First-principles data

[GGA-PBEsol] BAlP2 in P3m1, #156: unit cell volume = 63.09 Å³, number of atoms in the cell = 4
[PET-MAD-S 1.6 (machine-learned potential)] SrYF5 in C2/c, #15: unit cell volume = 381.2 Å³, number of formula units Z = 4
[HSE] ZrSc7Sb4 in I-42m: unit cell volume = 553.3 Å³, number of formula units Z = 2
[GGA-PBE] Li4Sr in P63/mmc: unit cell volume (Z = 6) = 823.9 Å³
[WC] Cs2AuF in R-3m, #166: unit cell volume (hexagonal axes, Z = 3) = 405.7 Å³, volume per atom = 33.81 Å³
[r²SCAN] SrCo2Zn3 in P6/mmm, #191: unit cell volume (Z = 1) = 102.8 Å³
[r²SCAN] SrNiAuZn2 in Cmcm, #63: unit cell volume (Z = 4) = 387.0 Å³
[HSE] Li2CdSiSe4 in I-42m, #121: unit cell volume (16 atoms) = 382.7 Å³